Crystal & Space group & Method & Result \\
\hline
InTe-I & - & LDA & conventional cell volume 465.7 Å³; number of atoms in the cell 16 \\
YScAl2N4 & R-3m & PBEsol & conventional cell volume (hexagonal axes) 252.1 Å³; number of formula units Z 3; volume per atom 10.50 Å³ \\